DFT results

compound  space group  theory  result
CsSn2BrCl4  No. 140  r2SCAN+rVV10  unit-cell volume (32 atoms) 1011 Å³; volume per atom 31.59 Å³
CoTi4Te4  No. 72  r2SCAN+rVV10  unit-cell volume 908.3 Å³; number of atoms in the cell 36
Cu2HgSnSSe3  No. 8  DFT-LDA  unit-cell volume (Z = 2) 361.3 Å³
MoN  P63/mmc  DFT-LDA  unit-cell volume (Z = 4) 76.61 Å³; volume per atom 9.576 Å³
Cs2InRhTe2Se2  No. 166  r2SCAN meta-GGA  unit-cell volume (hexagonal axes) 741.6 Å³; number of formula units Z 3
CdSnBiSb  No. 8  rev-vdW-DF2  unit-cell volume (8 atoms) 308.2 Å³
Be3ZnSe4  No. 215  DFT (PBEsol)  unit-cell volume (8 atoms) 145.6 Å³
Zr4CN  No. 12  r2SCAN meta-GGA  unit-cell volume 202.0 Å³; number of formula units Z 2; volume per atom 16.83 Å³
orthorhombic nickel germanide  -  HSE06 hybrid DFT  unit-cell volume (8 atoms) 105.3 Å³; volume per atom 13.17 Å³
Li3GdN2  Ia-3  r2SCAN+rVV10  unit-cell volume 1152 Å³; number of atoms in the cell 96
Mg3V9FeSi5  P-62m  DFT (PBE)  unit-cell volume (Z = 1) 264.6 Å³
mercuric oxide  No. 73  r2SCAN+D4  unit-cell volume 548.5 Å³; number of atoms in the cell 32; volume per atom 17.14 Å³
Li2CaZr2N4  No. 166  r2SCAN meta-GGA  unit-cell volume (hexagonal axes) 311.0 Å³; number of atoms in the cell 27
Ti2CAs  No. 194  r2SCAN meta-GGA  unit-cell volume (8 atoms) 106.1 Å³
TiHfCr4  No. 216  r2SCAN meta-GGA  unit-cell volume 334.6 Å³; number of formula units Z 4; volume per atom 13.94 Å³
ScZrN  No. 187  HSE12s  unit-cell volume (Z = 2) 94.77 Å³